crystal & space group & functional & energy above hull [meV/atom] & cohesive energy [eV/atom] & density [g/cm³] \\
\hline
SeS2 & P1 & r2SCAN+rVV10 & 107 & 2.84 & 2.81 \\